Calculated properties

With LAK, we obtain for orthorhombic Na2InGaS4 (Amm2) a unit cell volume (16 atoms) of 399.3 Å³.
With SCC-DFTB (tight binding), we obtain for bcc Ag a volume of the conventional unit cell of 38.60 Å³, a number of atoms in the cell of 2 and a volume per atom of 19.30 Å³.
Calculations on trigonal Ge2Se3 (P-31m) with vdW-DF-cx yield a cell volume (10 atoms) of 269.8 Å³.
Calculations on trigonal Al2B4N5Sb (P3m1) with PBE+D3(BJ) yield a cell volume of 119.0 Å³, a number of atoms in the cell of 12 and a volume per atom of 9.920 Å³.